We ran r2SCAN+rVV10 on SrCaNi (P21/m) and found that its distance to the convex hull is 81 meV/atom, its energy of cohesion is 3.00 eV atom⁻¹, its electronic density of states at the Fermi level N(EF) is 0.78 per eV per atom, its Sommerfeld parameter γ from the bare DOS at EF is 5.55 mJ/(mol K²) and its density is 3.10 g/cm³.
When calcium yttrium cobalt phosphide (Ca3YCo8P8) (P4/mmm, #123) is calculated with r²SCAN, the distance to the convex hull is 1 meV/atom, the energy of cohesion is 4.66 eV atom⁻¹, the electronic density of states at the Fermi level N(EF) is 0.41 per eV per atom, the Sommerfeld parameter γ from the bare DOS at EF is 19.2 mJ/(mol K²) and the density is 5.53 g/cm³.
We ran r2SCAN+rVV10 on silver magnesium chloride (Ag2MgCl5) (C2/m, #12) and found that its distance to the convex hull is 70 meV/atom, its energy of cohesion is 3.00 eV atom⁻¹, its electronic density of states at the Fermi level N(EF) is 0.33 per eV per atom, its Sommerfeld parameter γ from the bare DOS at EF is 6.32 mJ/(mol K²) and its density is 3.73 g/cm³.
When Rh2O3(II)-type iron(III) oxide (Fe2O3) is calculated with r2SCAN+U, the constant-volume heat capacity (Cv, 50 K) is 8.0 J/(mol K), the constant-volume heat capacity (Cv, 100 K) is 32.5 J/(mol K), the constant-volume heat capacity (Cv, 200 K) is 74.5 J/(mol K), the constant-volume heat capacity (Cv, 298 K) is 96.0 J/(mol K), the constant-volume heat capacity (Cv, 600 K) is 116.0 J/(mol K) and the constant-volume heat capacity (Cv, 1000 K) is 121.5 J/(mol K). As measured, Fe2O3 (haematite, R-3c) has a heat capacity of 103.85 J/(mol K) (298 K).
When Zr5TaSi4 (P4/m) is calculated with r²SCAN, the entropy of lattice vibrations at 50 K is 13 J/(mol K), the entropy of lattice vibrations at 100 K is 65 J/(mol K), the entropy of lattice vibrations at 200 K is 176 J/(mol K), the entropy of lattice vibrations at 298 K is 260 J/(mol K), the entropy of lattice vibrations at 600 K is 424 J/(mol K) and the entropy of lattice vibrations at 1000 K is 549 J/(mol K).
We ran PET-OMat, harmonic, on a structure that the potential relaxed and DFT didn't on scandium vanadium germanide (ScV2Ge) (Cmcm, #63) and found that its MLIP ratio of the top to the bottom of the first phonon gap (1 if gapless) is 1, its vibrational zero-point energy calculated with a machine learning force field is 35.9 meV/atom and its vibrational entropy at 298 K by a learned potential is 117.6 J/(mol K).
We ran r2SCAN+rVV10 on europium dibromide (EuBr2) (P4/n, #85) and found that its constant-volume heat capacity (Cv, 50 K) is 42.9 J/(mol K), its constant-volume heat capacity (Cv, 100 K) is 63.6 J/(mol K), its constant-volume heat capacity (Cv, 200 K) is 71.7 J/(mol K), its constant-volume heat capacity (Cv, 298 K) is 73.5 J/(mol K), its constant-volume heat capacity (Cv, 600 K) is 74.4 J/(mol K) and its constant-volume heat capacity (Cv, 1000 K) is 74.7 J/(mol K). In the lab, it shows a heat capacity of 82.4 J/(mol K) (tetragonal, 298.15 K).
We ran r2SCAN, quasi-harmonic to first order, at constant pressure, with the electrons' part, if any on Nd4Zn12PbSnGe4 (Pm, #6) and found that its r2SCAN-calculated heat capacity Cp at 300 K is 552 J/(mol K).
When Ti4Si2CN (P-3m1, #164) is calculated with PBEsol+DMFT, the electronic specific-heat coefficient γ is 8.192 mJ/(mol K²).
When the (110) surface plane of Hf-Mn compound Hf4Mn (I4/m, #87) (10.9 Å film) is calculated with PBEsol+DMFT, the electronic specific-heat coefficient γ is 16.165 mJ/(mol K²).
We ran PBEsol+DMFT on the W-Co compound W3Co (Pm-3n, #223) and found that its electronic specific-heat coefficient γ is 14.544 mJ/(mol K²).
We ran PBEsol+DMFT on the Zr-Co-Cu compound Zr3Co2Cu3 (P-62m, #189) (-2.25% uniaxial strain along [0001]) and found that its electronic specific-heat coefficient γ is 20.328 mJ/(mol K²).
When the Sr-Cu-Al compound SrCu3Al2 (Cmcm, #63) is calculated with r²SCAN, the distance to the convex hull is 29 meV/atom, the energy of cohesion is 3.72 eV atom⁻¹, the electronic density of states at the Fermi level N(EF) is 0.41 per eV per atom, the Sommerfeld parameter γ from the bare DOS at EF is 5.88 mJ/(mol K²) and the density is 5.14 g/cm³.
We ran PBEsol+DMFT on a slab model of the (110) surface of Ir-Rh compound IrRh4 (about 8 Å thick ({210} on the underlying cubic axes)) and found that its electronic specific-heat coefficient γ is 18.615 mJ/(mol K²).
We ran r2SCAN+rVV10 on the Cs-Li-Tl-Bi compound Cs2LiTlBi2 (Ibam, #72) and found that its distance to the convex hull is 12 meV/atom, its energy of cohesion is 2.25 eV atom⁻¹, its electronic density of states at the Fermi level N(EF) is 0.06 per eV per atom, its Sommerfeld parameter γ from the bare DOS at EF is 0.84 mJ/(mol K²), its density is 6.37 g/cm³ and its heat of formation with spin-orbit effects included is -0.497 eV atom⁻¹.
We ran PBEsol+DMFT on niobium palladium silicide (NbPdSi) (I4mm, #107) and found that its electronic specific-heat coefficient γ is 4.215 mJ/(mol K²).
We ran r²SCAN on lanthanum cobalt platinum germanide (La2CoPtGe4) (Amm2, #38) and found that its distance to the convex hull is 0.0 meV/atom, its energy of cohesion is 5.06 eV atom⁻¹, its electronic density of states at the Fermi level N(EF) is 0.41 per eV per atom, its Sommerfeld parameter γ from the bare DOS at EF is 7.76 mJ/(mol K²), its density is 8.42 g/cm³ and its heat of formation with spin-orbit effects included is -0.830 eV atom⁻¹.
We ran r²SCAN on the Pd-Cu-Ag compound Pd15Cu4Ag (P4/mmm, #123) and found that its distance to the convex hull is 3 meV/atom, its energy of cohesion is 4.05 eV atom⁻¹, its electronic density of states at the Fermi level N(EF) is 1.06 per eV per atom, its Sommerfeld parameter γ from the bare DOS at EF is 49.8 mJ/(mol K²) and its density is 11.3 g/cm³.
When the Ca-Pt-Zn compound Ca4Pt2Zn3 (C2/m, #12) is calculated with r²SCAN, the distance to the convex hull is 57 meV/atom, the energy of cohesion is 3.29 eV atom⁻¹, the electronic density of states at the Fermi level N(EF) is 0.47 per eV per atom, the Sommerfeld parameter γ from the bare DOS at EF is 9.99 mJ/(mol K²), the density is 5.83 g/cm³ and the heat of formation with spin-orbit effects included is -0.598 eV atom⁻¹.
When Bi6TeO12 (R-3, #148) is calculated with r2SCAN+rVV10, harmonic, at constant volume, the constant-volume heat capacity at 298 K (r2SCAN, harmonic approximation) is 395 J/(mol K).
We ran r²SCAN on the Ca-Pd-Ga compound Ca4Pd2Ga3 (C2/m, #12) and found that its distance to the convex hull is 106 meV/atom, its energy of cohesion is 3.37 eV atom⁻¹, its electronic density of states at the Fermi level N(EF) is 0.44 per eV per atom, its Sommerfeld parameter γ from the bare DOS at EF is 9.45 mJ/(mol K²) and its density is 4.50 g/cm³.
When niobium selenide (Nb2Se) (C2/m, #12) is calculated with r²SCAN, the constant-volume heat capacity (Cv, 50 K) is 17.1 J/(mol K), the constant-volume heat capacity (Cv, 100 K) is 45.9 J/(mol K), the constant-volume heat capacity (Cv, 200 K) is 65.4 J/(mol K), the constant-volume heat capacity (Cv, 298 K) is 70.5 J/(mol K), the constant-volume heat capacity (Cv, 600 K) is 73.8 J/(mol K) and the constant-volume heat capacity (Cv, 1000 K) is 74.4 J/(mol K).
We ran r2SCAN+U on alpha-sodium ferrite (NaFeO2) (R-3m, #166) and found that its entropy of lattice vibrations at 50 K is 2.0 J/(mol K), its entropy of lattice vibrations at 100 K is 12.8 J/(mol K), its entropy of lattice vibrations at 200 K is 45.2 J/(mol K), its entropy of lattice vibrations at 298 K is 74.4 J/(mol K), its entropy of lattice vibrations at 600 K is 136.0 J/(mol K) and its entropy of lattice vibrations at 1000 K is 185.2 J/(mol K). In experiments on it, the standard entropy is 88 J/(mol K) (trigonal, 298 K).
When GeSb2Te4 (Pbam) is calculated with r2SCAN+rVV10, the entropy of lattice vibrations at 50 K is 74.9 J/(mol K), the entropy of lattice vibrations at 100 K is 161.7 J/(mol K), the entropy of lattice vibrations at 200 K is 271.6 J/(mol K), the entropy of lattice vibrations at 298 K is 338.8 J/(mol K), the entropy of lattice vibrations at 600 K is 459.2 J/(mol K) and the entropy of lattice vibrations at 1000 K is 548.1 J/(mol K). As measured, GeSb2Te4 (layered tetradymite-like, R-3m) has a standard entropy of 308.25 J/(mol K) (298 K, silver-saturated, extrapolated from 455-505 K, EMF of galvanic cells).